Zn4BeS5 (No. 119) by r2SCAN+rVV10 → calculated density 3.91 g/cm³, energy relative to the most stable decomposition products 21 meV/atom, cohesive energy 3.61 eV per atom
Th2PuS3 (C2/m) by r²SCAN → S 3p PDOS per atom integrated over occupied states 4.2, occupied S 3p band center relative to the Fermi level -5.20 eV
Zr2AuN (No. 63) by r²SCAN → energy width ΔE of the hyperbolic window 0.00 eV, average interband contribution to Im(ε) in the 800–2500 nm range 34
Ca3InN3 (No. 176), neutral V_In, 28-atom cell by r²SCAN (remark: doubtful) → maximum local spin moment 0.785 μ_B
Y5Ir2O12 (No. 12) by r²SCAN → volume 13.2 A^3/atom
GdTm(PO4)2 (No. 119) by r²SCAN → splitting between the highest spin-up and highest spin-down valence states 0.01 eV
Ta3W3Mo2 (No. 71) by MGGAC → electronic DOS in a window of about ±0.2 eV centered on the Fermi energy 0.484 states/eV per atom
Ag2HgSiS4 (Pmn21), Si vacancy by r2SCAN with HSE06 band edges (remark: further charges may be stable) → ZPL (e⁻ capture at q = +2) 0.88 eV, classical barrier for nonradiative electron capture in the +2 charge state 0.00 eV
CaYPt2 (No. 123) by r²SCAN → electrical resistivity along the a axis at 300 K 6.9 μΩ-cm, ρ (I ∥ c) at 300 K 7.0 μΩ-cm
C14H10BrNS (No. 2) by r2SCAN+rVV10 → E_hull 225 meV/atom, cohesive energy 5.19 eV per atom, calculated density 1.74 g/cm³
Na4VO4(OH) (Pnma) by r²SCAN → rate of change of the band gap with pressure 3.6 meV/GPa, calculated slope of E_g versus the natural logarithm of volume -0.18 eV, calculated volume deformation potential of the minimum direct band gap 0.05 eV, modulus of hydrostatic compression 50.5 GPa
C9H12O5 (No. 2) by r2SCAN+rVV10 → volume 8.1 A^3/atom